Calculated properties

According to r2SCAN+rVV10, C6H10N2Na2O10S2Zn (space group P2_1/c, monoclinic) has a formation energy of -0.9 eV per atom.